* CuAg2PS4 [P-42m, No. 111]: HSE volume of the conventional unit cell (Z = 1) 163.5 Å³